At the HSE level, monoclinic LaTaO4 [P21/c] shows a unit cell volume of 327.1 Å³, a number of formula units Z of 4 and a volume per atom of 13.63 Å³.

At the r²SCAN level, YScAgZn [F-43m] shows a unit cell volume of 342.1 Å³, a number of atoms in the cell of 16 and a volume per atom of 21.38 Å³.

According to LDA, AlCd3O6Sc [R3m, No. 160] has a unit cell volume (hexagonal axes) of 426.3 Å³ and a number of formula units Z of 3.

At the PET-MAD-S 1.6 (machine-learned potential) level, B2CCu2La [I4/mmm, No. 139] shows a unit-cell volume of 147.2 Å³, a number of atoms in the cell of 12 and a volume per atom of 12.26 Å³.

At the r²SCAN level, Cd3SSe2 [Cmc21, No. 36] shows a conventional cell volume of 665.3 Å³, a number of atoms in the cell of 24 and a volume per atom of 27.72 Å³.

At the GGA-PBEsol level, YRuCu [Imma] shows a unit cell volume (12 atoms) of 198.5 Å³.

According to r²SCAN, Ge3La4 [I-43d, No. 220] has a unit cell volume (28 atoms) of 829.6 Å³.

According to GGA-PBEsol, AuGeZr4 [P4/mcc, No. 124] has a cell volume V of 239.5 Å³ and a number of atoms in the cell of 12.

At the PET-OMat-S (machine-learned potential) level, CuF4Mn [Cmmm, No. 65] shows a volume of the unit cell (Z = 2) of 150.4 Å³.

At the r²SCAN level, Au4GaLa2Zn3 [P-4m2, No. 115] shows a unit-cell volume of 207.2 Å³ and a number of formula units Z of 1.

According to SevenNet-l3i5 (machine-learned potential), Sb2Zn3 [Pn-3m, No. 224] has a unit-cell volume of 254.7 Å³, a number of formula units Z of 2 and a volume per atom of 25.47 Å³.

According to r²SCAN, CoPdSr [P21/m, No. 11] has a cell volume (72 atoms) of 1603 Å³.